Simulation summary

We ran r2SCAN meta-GGA on InMgYGe2 in P3m1, trigonal and found that its convex hull distance ΔE_hull is 0.0 meV atom⁻¹, its cohesive energy (E_coh) is 3.75 eV per atom, its total DOS at the Fermi energy is 0.09 per eV per atom, its γ_band is 1.10 mJ/(mol K²) and its mass per unit volume is 5.31 g/cc.